First-principles data

When monoclinic calcium zinc oxide Ca3ZnO4 in Pm, monoclinic is calculated with r2SCAN meta-GGA, the unit cell volume is 121.4 Å³ and the number of atoms in the cell is 8.
When monoclinic zirconium(IV) chloride in P2/c, monoclinic is calculated with DFT-LDA, the unit cell volume is 244.3 Å³, the number of atoms in the cell is 10 and the volume per atom is 24.43 Å³.
We ran DFT (PBEsol) on cubic YRhPtZn intermetallic in F-43m, cubic and found that its unit cell volume (16 atoms) is 266.0 Å³.
We ran r2SCAN+U on monoclinic NiFe3O5F in P2_1, monoclinic and found that its conventional cell volume is 205.0 Å³ and its number of atoms in the cell is 20.
When orthorhombic BeZnSeTe in Pmm2, orthorhombic is calculated with r2SCAN meta-GGA, the cell volume V (4 atoms) is 90.57 Å³.
When monoclinic scandium(III) telluride in C2/m, monoclinic is calculated with optB86b-vdW, the unit cell volume is 1170 Å³ and the number of formula units Z is 8.
When monoclinic MgCu2InGaS5 in Cm, monoclinic is calculated with DFT (PBEsol), the cell volume (Z = 2) is 400.9 Å³ and the volume per atom is 20.05 Å³.
We ran r2SCAN+rVV10 on MnPdSb6 in C2/m and found that its conventional cell volume is 842.9 Å³ and its number of atoms in the cell is 32.
We ran DFT (PBE) on Tl3NSe3 in R3m and found that its cell volume V (hexagonal axes, Z = 3) is 581.4 Å³.
When tetragonal zirconium phosphide Zr2P in P4/nmm, tetragonal is calculated with r2SCAN+SOC, the cell volume is 111.7 Å³, the number of atoms in the cell is 6 and the volume per atom is 18.62 Å³.
We ran r2SCAN+U+rVV10 on monoclinic yttrium cobalt tin oxide Y2CoSnO6 in P2_1/m, monoclinic and found that its volume of the unit cell is 239.4 Å³ and its number of formula units Z is 2.
We ran r2SCAN+rVV10 on AlTaO4 in Cmc21 and found that its cell volume is 282.0 Å³ and its number of atoms in the cell is 24.
When monoclinic V11Mn8Al5 intermetallic in C2/m, monoclinic is calculated with r2SCAN meta-GGA, the volume of the conventional unit cell is 656.2 Å³ and the number of formula units Z is 2.
We ran PET-MAD-S 1.6 (machine-learned potential) on rock-salt scandium mononitride in Fm-3m, cubic and found that its unit cell volume (8 atoms) is 89.85 Å³ and its volume per atom is 11.23 Å³.
When trigonal Sr2GeO3 in P3, trigonal is calculated with r2SCAN meta-GGA, the cell volume V is 595.8 Å³, the number of atoms in the cell is 36 and the volume per atom is 16.55 Å³.
We ran r2SCAN meta-GGA on tetragonal BaZnAl3 intermetallic in I-4m2, tetragonal and found that its cell volume V is 231.3 Å³ and its number of atoms in the cell is 10.